{"formula": "Ga2SeS", "sg": "Pmn21, orthorhombic", "xc": "r2SCAN meta-GGA", "lowest q = 0 optical phonon frequency ν_opt (minus sign if imaginary) [cm^-1]": 58.58, "mean κ_lat (T = 300 K) [W/(m·K)]": 7.576, "mean phonon thermal conductivity κ_ph at 300 K, excluding phonon-isotope scattering [W/(m·K)]": 7.685}
{"formula": "W5Mo4", "sg": "I4/mmm, tetragonal", "case": "(100) plane strained biaxially by -3%, remaining dimensions unchanged", "xc": "PET-OMAD-S (machine-learned potential)", "lowest q = 0 optical phonon frequency ν_opt (minus sign if imaginary) [cm^-1]": 128.5}
{"formula": "AgIn2Au", "sg": "I4mm", "xc": "PET-OMAD-S (machine-learned potential)", "lowest q = 0 optical phonon frequency ν_opt (minus sign if imaginary) [cm^-1]": 46.25}
{"formula": "TiHfZn4", "sg": "F-43m", "xc": "GGA-PBEsol", "lowest q = 0 optical phonon frequency ν_opt (minus sign if imaginary) [cm^-1]": 101.0}
{"formula": "MgHg3ZnTe5", "sg": "R3m, rhombohedral", "xc": "r2SCAN meta-GGA", "lowest q = 0 optical phonon frequency ν_opt (minus sign if imaginary) [cm^-1]": 16.50}
{"formula": "Li3BrICl", "sg": "Cc, monoclinic", "xc": "r2SCAN meta-GGA", "lowest q = 0 optical phonon frequency ν_opt (minus sign if imaginary) [cm^-1]": 37.65, "mean clamped-ion dielectric constant": 2.759, "zero-frequency electronic refractive index (directional average)": 1.661}
{"formula": "V4Cr2N3", "sg": "C2", "case": "on the lattice of Nb2V4N3", "xc": "PET-OMat-S (machine-learned potential)", "lowest q = 0 optical phonon frequency ν_opt (minus sign if imaginary) [cm^-1]": 131.9}
{"formula": "BaGeTeO6", "sg": "P-6c2, hexagonal", "xc": "r²SCAN+D3(BJ)-ATM", "lowest q = 0 optical phonon frequency ν_opt (minus sign if imaginary) [cm^-1]": 56.58, "mean clamped-ion dielectric constant": 3.259, "zero-frequency electronic refractive index (directional average)": 1.805, "birefringence (n_e − n_o)": -0.107}
{"formula": "BaCaS2", "sg": "R-3m, rhombohedral", "xc": "GGA-PBEsol", "lowest q = 0 optical phonon frequency ν_opt (minus sign if imaginary) [cm^-1]": 107.0}
{"formula": "GeC2N4", "sg": "Pn-3m, cubic", "xc": "GGA-PBEsol", "lowest q = 0 optical phonon frequency ν_opt (minus sign if imaginary) [cm^-1]": -142.1}
{"formula": "Sn5SSe2Te2", "sg": "R3m, rhombohedral", "xc": "r2SCAN meta-GGA", "lowest q = 0 optical phonon frequency ν_opt (minus sign if imaginary) [cm^-1]": 26.02}
{"formula": "CuNi4AlP", "sg": "P4/mmm", "xc": "GGA-PBEsol", "lowest q = 0 optical phonon frequency ν_opt (minus sign if imaginary) [cm^-1]": 150.3, "phonon-limited basal-plane resistivity at 300 K [μΩ-cm]": 11.82, "phonon resistivity ρ_ph parallel to c at T = 300 K [μΩ-cm]": 7.165, "electron-phonon coupling constant λ": 0.196, "mean free path of electrons at 300 K [nm]": 13.34}